DFT results

* AgO in C2/m: r2SCAN+D3(BJ) ρ_calc 7.931 g/cm^3, mean nearest-neighbour distance 2.090 Å, lattice constant b 3.069 Å, conventional unit cell angle β 113.5 degrees, average nearest-neighbor distance around Ag (CN = 2) 2.111 Å; vs lab value: AgO (P21/c): density = 7.5 g/cm³ (298 K)
* orthorhombic CsCuO(010) on top of hexagonal MoSe₂(0001), coincidence cell 2: r2SCAN+rVV10 ideal work of separation (W_sep) 0.296 J/m2, shortest nearest-neighbor distance across the interface 3.77 Å, potential step due to the interface dipole -2.34 eV
* monoclinic C₁₇H₈Br₂O₃ in C2/c, No. 15: r2SCAN+rVV10 calculated minimum direct energy gap 2.28 eV
* orthorhombic Gd₂CaO₄ in Pnma, No. 62: r²SCAN electron effective mass along [010] 1.1 m_0, conduction-band effective mass along c 1.2 m_0, electron effective mass along the a axis 1.5 m_0
* cubic Cu₄MnZr in F-43m, No. 216: r²SCAN mean Bader basin volume V_Bader of Zr 14.2 Å³, mean Bader basin volume V_Bader of Mn 13.9 Å³, mean Bader basin volume V_Bader of Cu 13.7 Å³
* Cd5HgS4Te2 in P1, neutral Cd interstitial, 24-atom cell: r2SCAN50 calculated largest energy gap near the Fermi level 3.247 eV, calculated E_LUMO − E_HOMO 3.247 eV
* Ru2O2IBr3 in P1: PBEsol+DMFT largest long-lived d-shell local moment in the paramagnetic state 0.152 μ_B, largest instantaneous d-shell magnetic moment 1.550 μ_B, ratio of the quasiparticle effective mass to the band mass 1.170
* orthorhombic Al₂CaS₄ in Fddd, No. 70, neutral Al vacancy, site 32h at 0.08 0.3 0.25, Al-rich: r²SCAN E_f 6.1 eV
* hexagonal Pt₃Co in P-6m2, No. 187: r²SCAN reflectivity (450 nm) 64 %, reflectivity (550 nm) 65 %, reflectivity (633 nm) 70 %, reflectivity (650 nm) 70 %
* tetragonal Pd₄SrBa₂Sb₃ in P-4m2, No. 115: r2SCAN+rVV10 magnitude of e²qQ/h at the Sr site 81.3 MHz, highest zero-field quadrupole resonance frequency of the Sr nuclei 13.5 MHz
* Al(111) on LaOCl(001): r2SCAN+rVV10 (remark: this method failed a lab check: a work of adhesion's change between two substrates) separation work 0.280 J/m2, W_adh (upper limit 2 × metal surface energy) 0.277 J/m2, wetting angle 137 degrees
* BaCaFe4O8 in P-31m: r2SCAN+U magnetic moment per atom 0.0 Bohr magnetons per atom
* tetragonal Ga₅Ti₄ in I4/mmm, No. 139: linear response in r2SCAN electron-phonon mass enhancement parameter λ 0.52
* antifluorite Na₂S, S-site P, in the growth that favours it most: r2SCAN with HSE06 band edges formation energy at the VBM for charge state +2 0.00 eV, formation energy at the VBM for charge state +1 0.24 eV, formation energy at the VBM for charge state 0 1.05 eV, formation energy at the VBM for charge state -1 3.26 eV
* orthorhombic AgCuSr₂ in Amm2, No. 38: r²SCAN absorptive part of the interband relative permittivity at 0.5 eV 22, absorptive part of the interband relative permittivity at 0.75 eV 45, absorptive part of the interband relative permittivity at 1 eV 25, absorptive part of the interband relative permittivity at 1.25 eV 16, absorptive part of the interband relative permittivity at 1.5 eV 13, absorptive part of the interband relative permittivity at 2 eV 10
* Pm-3m RuAl(111) on P63mc ZnS(0001)A [4H polytype]: r2SCAN+rVV10 with HSE06 band edges (remark: this method failed a lab check: a barrier's change between two metals on one substrate) φBn 1.60 eV, φBp 1.84 eV
* Sc6As5Se in C2/m: r²SCAN (remark: metallic, and in good metals electrons carry most of the heat) electron thermal conductivity ke at 300 K (WF law) 45 W/(m K), bulk/shear modulus ratio 1.44, compressional wave velocity 6.01 km s⁻¹, shear wave velocity 3.61 km s⁻¹, average speed of sound 3.99 km s⁻¹, ΘD 434 K, κ_min 0.98 W/(m K)
* trigonal SnRh₃Ti₂ in P-3m1, No. 164: r²SCAN formation energy per atom -0.7 eV/atom
* tetragonal Sn₂Cr in I4/mmm, No. 139: DFT-LDA lowest ω_opt(Γ) (< 0 if imaginary) 134.4 cm-1
* cubic Cs₃SbO₃ in P2₁3, No. 198: r2SCAN+rVV10 shear modulus G 8.2 GPa, E 22.0 GPa, Poisson's coefficient ν 0.34, ρ_calc 5.05 g/cm^3, modulus of hydrostatic compression 22.7 GPa, AU 1.3
* orthorhombic Ga₃NiCo in Imma, No. 74: r²SCAN magnetic moment per atom 0.0 Bohr magnetons per atom
* rhombohedral Mo₃V₃Sb₂ in R32, No. 155, (01-12) surface plane, Sb-terminated, with VMo beneath: r²SCAN E_surf 2.0 J/m2
* monoclinic V₂FeAg₃O₈ in C2/c, No. 15, (11-4) surface plane, O-terminated, with O and O beneath: r2SCAN+U outward displacement of the outermost O atoms relative to the slab centre -0.07 Å
* orthorhombic AlGa₄As₂Sb₃ in Imm2, No. 44, +2% biaxial strain in the (100) plane: GGA-PBEsol cell volume per atom 27 Å3/atom
* trigonal GaMnInF₆ in P312, No. 149: r²SCAN lowest ω_opt(Γ) (< 0 if imaginary) 53.12 cm-1
* MoPd7 in C2/m: r²SCAN magnetic moment per atom 0.0 Bohr magnetons per atom
* monoclinic Ir₃Ta₂MgSb₃ in Cc, No. 9, Sb-site Se, site 4a at 0.27 0.42 0.75, in the growth that favours it most: r2SCAN with HSE06 band edges formation energy at the VBM for charge state +1 1.72 eV, formation energy at the VBM for charge state 0 2.94 eV
* monoclinic Ba₂TeSe₄ in P2₁/m, No. 11: r2SCAN+rVV10 shifted to the HSE06 gap n(0) 2.89, electronic contribution to the dielectric constant 8.37, n at 589 nm 3.68, birefringence Δn at long wavelengths 0.616, birefringence Δn at 589 nm 1.094, threshold energy for direct absorption of 1 per micrometer 1.68 eV
* monoclinic Np₂PbLiO₈ in C2/m, No. 12: r²SCAN formation energy per atom -2.4 eV/atom
* β-V₂Cu₂O₇: r²SCAN specific heat capacity at 300 K 0.596 J/(g K)
* orthorhombic MoO₃ in Pna2₁, No. 33, O self-interstitial: r2SCAN with HSE06 band edges ε(+/2+) − Ev 0.98 eV, Ec − ε(+/2+) 2.10 eV, ε(0/+) − Ev 1.88 eV, Ec − ε(0/+) 1.20 eV, ε(2−/0) − Ev 2.30 eV, Ec − ε(2−/0) 0.78 eV
* monoclinic Al₄Ta₁₁ in P2/m, No. 10: r²SCAN formation energy per atom -0.2 eV/atom